DFT results

[r2SCAN meta-GGA] NiCu3 in Cmmm: lattice constant a = 5.033 Å, lattice constant b = 7.020 Å, lattice constant c = 2.518 Å, density = 9.308 g/cm³, mean distance to the nearest neighbour = 2.500 Å
[r2SCAN+rVV10] MgAlC in R-3m: mean Bader charge (Mg) = 0.93 e, mean Bader charge (Al) = 2.35 e, mean Bader charge (C) = -3.27 e
[r2SCAN meta-GGA] Mg₂SnSiN₄ in I4̄2m, tetragonal: mean on site force constant (Mg) = 200 N/m, mean on site force constant (Sn) = 349 N/m, mean on site force constant (Si) = 491 N/m, mean on site force constant (N) = 298 N/m
[r2SCAN with HSE06 band edges] Tb on top of AlGaSb₂(110) (remark: this method failed a lab check: a barrier's change between two contacts on one III–V crystal; this method failed a lab check: a barrier's change between two nitrides or other such compounds on Si or Ge; 4f levels left out): electron barrier = 0.32 eV, hole barrier = 0.53 eV
[GGA-PBEsol] Ti3ZnO in P4/mbm, (100) surface: surface energy = 2.16 J/m²
[r2SCAN, from the Fermi surface] YCo₂B₂ in I4/mmm, tetragonal: mean plasma frequency = 4.33 eV
[BLYP] AlHfTaO6 in P42nm (remark: doubtful: it includes the strain energy of another functional's geometry): energy of formation = -3.28 eV per atom
[MACE-MPA-0 (machine-learned potential)] U₂Ni₂Sn(100) surface in P4/mbm, tetragonal, 6.7 Å film: surface energy = 1.58 J/m²
[the study of doping limits (r2SCAN, against HSE06's band edges)] KLiMgTe₂ in I4̄m2, tetragonal: n-type doping limit below the conduction-band bottom = 0.614 eV, p-type doping limit above the valence-band top = 0.56 eV
[r2SCAN+U+rVV10] Rb₂VBr₂Cl₄ in I4/mmm, tetragonal: nearest neighbours (V–Cl) = 2.31 Å, nearest neighbours (V–Br) = 2.51 Å, nearest neighbours (Rb–Br) = 3.52 Å
[r2SCAN meta-GGA] Zn2Ge3O8 in P4332, at 300 K: cubic forces at classical thermal displacements percent of harmonic = 13, four phonon percent of heat carrying phonons scattering = 4, tunnelling percent of conductivity = 5
[r2SCAN + SOC] CsYMo2O8 in P2/c, holes: Seebeck coefficient at 600 K (doping 1e+18 per cm³) = 799 μV/K, Seebeck coefficient at 600 K (doping 1e+19 per cm³) = 600 μV/K, Seebeck coefficient at 600 K (doping 1e+20 per cm³) = 402 μV/K, Seebeck coefficient at 600 K (doping 1e+21 per cm³) = 205 μV/K